DFT results

Formula	Symmetry	Case	Method	Result
(010) Ti₉ScN₉ surface	P1̄, No. 2	outermost layer Ti, subsurface TiN and, on the other side, outermost layer TiN, subsurface TiN, TiN, TiN and ScN	r2SCAN	surface energy γ̄ (mean of top and bottom surfaces) 2.86 J/m^2; isotropic part of the mean tensile surface stress 0.3 N/m
Ba2Cu(PO4)2	C2/m	-	r2SCAN	elastic stiffness C11 115 GPa; elastic stiffness C12 50.7 GPa; elastic stiffness C13 39.4 GPa; elastic stiffness C22 175 GPa; elastic stiffness C23 27.9 GPa; elastic stiffness C33 99.6 GPa
Ta₂.₂₅Ti₀.₇₅Ge	I4̄, No. 82	configurationally random alloy	r2SCAN	formation energy per atom -0.36 eV atom⁻¹
La₈P₄S₃	C2/m, No. 12	-	r²SCAN+rVV10	calculated E_g 0.00 eV